Calculated properties

Pd6SiTe2 (P-62m) by DFT (r2SCAN) → average volume per atom 17.2 Å³ per atom
Ba2ZnO2Br2 (I4/mmm) by DFT (r2SCAN) → G 24 GPa, Young's modulus of elasticity 61 GPa
orthorhombic Ti3Sn, non-spin-polarized by DFT (PBE) → calculated density 6.02 g/cm^3, cohesive energy of the solid 5.05 eV atom⁻¹, DOS at EF 0.81 per eV per atom; vs expt.: Ti3Sn (P63/mmc): density = 6 g/cm³
CdAl2SiO6 (P-3m1) by PBE+D3(BJ) → computed energy gap 0.41 eV